Computed values

Mg8O16V5 (P1, #1) / r2SCAN+U / formation energy per atom: -2.78 eV atom⁻¹
Hf3VC3N (R3m) / optB86b-vdW (remark: doubtful: it includes the strain energy of another functional's geometry) / formation energy per atom: -1.16 eV atom⁻¹